DFT results

[r²SCAN] La₄Rh₂Pd (space group I4̄2d, tetragonal): unit-cell volume (Z = 4) = 744.5 Å³, volume per atom = 26.59 Å³
[MACE-MPA-0 (machine-learned potential)] Sr₂PtCo₃ (space group R3̄m, rhombohedral): unit cell volume (hexagonal axes) = 325.5 Å³, number of formula units Z = 3
[r²SCAN] CoTaO₄ (space group I4₁md, tetragonal): unit cell volume = 245.5 Å³, number of formula units Z = 4
[r²SCAN+rVV10] Zn(NH3)CN2 (space group Cc): cell volume = 368.0 Å³, number of formula units Z = 4
[HSE] NpP (space group P6̄m2, hexagonal): unit cell volume (2 atoms) = 47.95 Å³
[GGA-PBE] YGa2 (space group P6/mmm): cell volume = 63.50 Å³, number of atoms in the cell = 3, volume per atom = 21.17 Å³
[DFT-LDA] SnO (space group Pmn2₁, orthorhombic): unit-cell volume (4 atoms) = 69.09 Å³
[r²SCAN+rVV10] ordered W₀.₂₅Mo₀.₇₅Te₂ (space group Imm2, orthorhombic): cell volume V (24 atoms) = 616.2 Å³
[SevenNet-l3i5 (machine-learned potential)] LaTaO₂Se₂ (space group R3̄m, rhombohedral): cell volume (hexagonal axes, 18 atoms) = 341.3 Å³
[r²SCAN+rVV10] Zr₂PTe₂ (space group P3̄m1, trigonal): unit-cell volume (Z = 1) = 127.8 Å³
[r²SCAN+rVV10] C₄H₁₁B₁₀ClNO₃Re (space group P1, triclinic): unit cell volume = 660.3 Å³, number of atoms in the cell = 62, volume per atom = 10.65 Å³
[r²SCAN+rVV10] half-Heusler ThPtSn: unit cell volume (Z = 4) = 310.6 Å³
[PET-OMAD-S (machine-learned potential)] Ti₂TaAl₅ (space group Pmm2, orthorhombic): unit-cell volume (8 atoms) = 125.8 Å³, volume per atom = 15.72 Å³
[HSE] Sc5SiS4 (space group I4/m): volume of the unit cell (20 atoms) = 362.0 Å³
[r²SCAN] Na₃CdIn (space group P2₁/m, monoclinic): unit cell volume = 257.5 Å³, number of atoms in the cell = 10
[mBEEF] Ba₂SrIn (space group P4/mmm, tetragonal): unit cell volume (Z = 1) = 203.5 Å³
[GGA-PBEsol] LuScMn₄C₄ (space group F222, orthorhombic): volume of the unit cell (40 atoms) = 425.8 Å³, volume per atom = 10.64 Å³
[GGA-PBEsol] ordered RbAuSe₀.₅Te₀.₂₅S₀.₂₅ (space group Imm2, orthorhombic): unit-cell volume (24 atoms) = 782.6 Å³
[r²SCAN+rVV10] CsEuGeS₄ (space group P2₁, monoclinic): unit cell volume = 393.4 Å³, number of formula units Z = 2
[GGA-PBEsol] Hf3Pd2Al3 (space group P-62m): unit cell volume (8 atoms) = 143.5 Å³
[r²SCAN] B₆O (space group R3̄m, rhombohedral): unit cell volume (hexagonal axes, Z = 6) = 307.0 Å³
[PET-OMat-S (machine-learned potential)] ordered AlAs₀.₂₅Sb₀.₇₅ (space group Cm, monoclinic): volume of the conventional unit cell = 455.0 Å³, number of atoms in the cell = 16
[PET-OMat-S (machine-learned potential)] chalcopyrite MgSnAs2 (space group I-42d): conventional cell volume = 458.0 Å³, number of atoms in the cell = 16
[GGA-PBEsol] SnSiO4 (space group I41md): volume of the conventional unit cell = 240.5 Å³, number of formula units Z = 4